We ran r2SCAN+rVV10 on HgGaAlSe2S2 (C2, no. 5) and found that its ⟨V_Bader⟩(Hg) is 24.8 Å^3, its ⟨V_Bader⟩(Ga) is 13.5 Å^3, its ⟨V_Bader⟩(Al) is 5.8 Å^3, its ⟨V_Bader⟩(Se) is 32.3 Å^3 and its ⟨V_Bader⟩(S) is 29.3 Å^3.
We ran r2SCAN+rVV10 on K6PbI8 (Fm-3m) and found that its ⟨V_Bader⟩(K) is 22.9 Å^3, its ⟨V_Bader⟩(Pb) is 27.3 Å^3 and its ⟨V_Bader⟩(I) is 59.6 Å^3.
We ran r2SCAN on Hf3GeB (Cmcm) and found that its ⟨V_Bader⟩(Hf) is 15.5 Å^3, its ⟨V_Bader⟩(Ge) is 24.6 Å^3 and its ⟨V_Bader⟩(B) is 16.3 Å^3.
We ran r2SCAN on SrPtSn2Ge (I4mm, no. 107) and found that its ⟨V_Bader⟩(Sr) is 19.9 Å^3, its ⟨V_Bader⟩(Pt) is 28.0 Å^3, its ⟨V_Bader⟩(Sn) is 24.6 Å^3 and its ⟨V_Bader⟩(Ge) is 23.9 Å^3.
We ran r2SCAN on VAs (P-6m2) and found that its ⟨V_Bader⟩(V) is 10.8 Å^3 and its ⟨V_Bader⟩(As) is 19.2 Å^3.
We ran r2SCAN on Rh4CuAl3 (R-3m, no. 166) and found that its ⟨V_Bader⟩(Rh) is 19.7 Å^3, its ⟨V_Bader⟩(Cu) is 10.5 Å^3 and its ⟨V_Bader⟩(Al) is 5.0 Å^3.
When KTiI3 (P1, no. 1) is calculated with r2SCAN+U+rVV10, the ⟨V_Bader⟩(K) is 23.6 Å^3, the ⟨V_Bader⟩(Ti) is 13.7 Å^3 and the ⟨V_Bader⟩(I) is 50.8 Å^3.
We ran r2SCAN on NaNb3Cl8 (R-3m, no. 166) and found that its ⟨V_Bader⟩(Na) is 9.5 Å^3, its ⟨V_Bader⟩(Nb) is 13.9 Å^3 and its ⟨V_Bader⟩(Cl) is 27.4 Å^3.
When Cu6ZnGa2 (C2/m, no. 12) is calculated with r2SCAN, the ⟨V_Bader⟩(Cu) is 12.1 Å^3, the ⟨V_Bader⟩(Zn) is 11.9 Å^3 and the ⟨V_Bader⟩(Ga) is 13.1 Å^3.
When C14H32CaN10O16 (P-1, no. 2) is calculated with r2SCAN+rVV10, the ⟨V_Bader⟩(Ca) is 12.0 Å^3, the ⟨V_Bader⟩(C) is 6.5 Å^3, the ⟨V_Bader⟩(O) is 17.8 Å^3, the ⟨V_Bader⟩(N) is 13.5 Å^3 and the ⟨V_Bader⟩(H) is 3.1 Å^3.
We ran r2SCAN+U+rVV10 on Cu2PuI8 (C2/m) and found that its ⟨V_Bader⟩(Cu) is 16.1 Å^3, its ⟨V_Bader⟩(Pu) is 20.8 Å^3 and its ⟨V_Bader⟩(I) is 46.1 Å^3.
When TiTa5W2 (I4/mmm, no. 139) is calculated with r2SCAN, the ⟨V_Bader⟩(Ti) is 11.1 Å^3, the ⟨V_Bader⟩(Ta) is 17.7 Å^3 and the ⟨V_Bader⟩(W) is 19.4 Å^3.
We ran r2SCAN on La2MgGa2 (P4/mbm) and found that its ⟨V_Bader⟩(La) is 26.4 Å^3, its ⟨V_Bader⟩(Mg) is 16.6 Å^3 and its ⟨V_Bader⟩(Ga) is 33.0 Å^3.
We ran r2SCAN+rVV10 on C17H18O4 (Cc, no. 9) and found that its ⟨V_Bader⟩(C) is 10.0 Å^3, its ⟨V_Bader⟩(H) is 6.4 Å^3 and its ⟨V_Bader⟩(O) is 14.8 Å^3.
We ran r2SCAN+U on ZnMn2(PO4)2 (C2/c, no. 15) and found that its ⟨V_Bader⟩(Zn) is 9.9 Å^3, its ⟨V_Bader⟩(Mn) is 10.9 Å^3, its ⟨V_Bader⟩(P) is 2.8 Å^3 and its ⟨V_Bader⟩(O) is 14.2 Å^3.
When Ag6SnTe4 (Fmm2, no. 42) is calculated with r2SCAN+rVV10, the ⟨V_Bader⟩(Ag) is 20.0 Å^3, the ⟨V_Bader⟩(Sn) is 25.9 Å^3 and the ⟨V_Bader⟩(Te) is 32.4 Å^3.
When Sc3Pd12Sn (P4/mmm, no. 123) is calculated with r2SCAN, the ⟨V_Bader⟩(Sc) is 9.9 Å^3, the ⟨V_Bader⟩(Pd) is 17.3 Å^3 and the ⟨V_Bader⟩(Sn) is 15.4 Å^3.
When strontium bismuth niobium oxide (SrBi2Nb2O9) (Cmc21, no. 36) is calculated with r2SCAN, the ⟨V_Bader⟩(Sr) is 15.2 Å^3, the ⟨V_Bader⟩(Bi) is 19.6 Å^3, the ⟨V_Bader⟩(Nb) is 9.1 Å^3 and the ⟨V_Bader⟩(O) is 13.6 Å^3.
When CeCoSnH2 (P63/mmc, no. 194) is calculated with r2SCAN, the ⟨V_Bader⟩(Ce) is 20.0 Å^3, the ⟨V_Bader⟩(Co) is 14.5 Å^3, the ⟨V_Bader⟩(Sn) is 23.7 Å^3 and the ⟨V_Bader⟩(H) is 6.1 Å^3.
When Hf2IrPt5 (Pbam, no. 55) is calculated with r2SCAN, the ⟨V_Bader⟩(Hf) is 11.3 Å^3, the ⟨V_Bader⟩(Ir) is 17.3 Å^3 and the ⟨V_Bader⟩(Pt) is 17.5 Å^3.
We ran r2SCAN on arsenic dioxide (AsO2) (C2/c, no. 15) and found that its ⟨V_Bader⟩(As) is 9.4 Å^3 and its ⟨V_Bader⟩(O) is 11.0 Å^3.
We ran r2SCAN on Y2MgIr4Ga3 (P-4m2, no. 115) and found that its ⟨V_Bader⟩(Y) is 15.4 Å^3, its ⟨V_Bader⟩(Mg) is 5.6 Å^3, its ⟨V_Bader⟩(Ir) is 25.9 Å^3 and its ⟨V_Bader⟩(Ga) is 13.9 Å^3.
When Y5Rh2Bi (I4/mcm) is calculated with r2SCAN, the ⟨V_Bader⟩(Y) is 19.2 Å^3, the ⟨V_Bader⟩(Rh) is 33.0 Å^3 and the ⟨V_Bader⟩(Bi) is 45.3 Å^3.
When NaLiSnO3 (C2/m, no. 12) is calculated with r2SCAN, the ⟨V_Bader⟩(Na) is 7.5 Å^3, the ⟨V_Bader⟩(Li) is 3.3 Å^3, the ⟨V_Bader⟩(Sn) is 10.0 Å^3 and the ⟨V_Bader⟩(O) is 15.1 Å^3.
When Y3MgRhIr2In2 (Amm2, no. 38) is calculated with r2SCAN, the ⟨V_Bader⟩(Y) is 15.4 Å^3, the ⟨V_Bader⟩(Mg) is 7.0 Å^3, the ⟨V_Bader⟩(Rh) is 27.9 Å^3, the ⟨V_Bader⟩(Ir) is 32.2 Å^3 and the ⟨V_Bader⟩(In) is 21.5 Å^3.
We ran r2SCAN on CaZn2GaSi (I-4m2, no. 119) and found that its ⟨V_Bader⟩(Ca) is 14.1 Å^3, its ⟨V_Bader⟩(Zn) is 18.4 Å^3, its ⟨V_Bader⟩(Ga) is 18.8 Å^3 and its ⟨V_Bader⟩(Si) is 21.5 Å^3.
When Ta2CoNi6 (C2/m) is calculated with r2SCAN, the ⟨V_Bader⟩(Ta) is 12.6 Å^3, the ⟨V_Bader⟩(Co) is 11.6 Å^3 and the ⟨V_Bader⟩(Ni) is 11.8 Å^3.
We ran r2SCAN+U on FrMnHP3O10 (C2, no. 5) and found that its ⟨V_Bader⟩(Fr) is 42.2 Å^3, its ⟨V_Bader⟩(Mn) is 7.8 Å^3, its ⟨V_Bader⟩(H) is 1.1 Å^3, its ⟨V_Bader⟩(P) is 2.9 Å^3 and its ⟨V_Bader⟩(O) is 16.7 Å^3.
We ran r2SCAN on CuAu-I-type MnPd and found that its ⟨V_Bader⟩(Mn) is 11.5 Å^3 and its ⟨V_Bader⟩(Pd) is 17.9 Å^3.
We ran r2SCAN+rVV10 on Tl2Np2ZrSe6 (C2/m, no. 12) and found that its ⟨V_Bader⟩(Tl) is 31.7 Å^3, its ⟨V_Bader⟩(Np) is 21.9 Å^3, its ⟨V_Bader⟩(Zr) is 13.9 Å^3 and its ⟨V_Bader⟩(Se) is 34.6 Å^3.
We ran r2SCAN on RhZnGe (P4/nmm, no. 129) and found that its ⟨V_Bader⟩(Rh) is 17.3 Å^3, its ⟨V_Bader⟩(Zn) is 12.6 Å^3 and its ⟨V_Bader⟩(Ge) is 14.5 Å^3.
When LaFe2Ga2C (P4/mmm, no. 123) is calculated with r2SCAN, the ⟨V_Bader⟩(La) is 20.8 Å^3, the ⟨V_Bader⟩(Fe) is 11.9 Å^3, the ⟨V_Bader⟩(Ga) is 17.7 Å^3 and the ⟨V_Bader⟩(C) is 11.7 Å^3.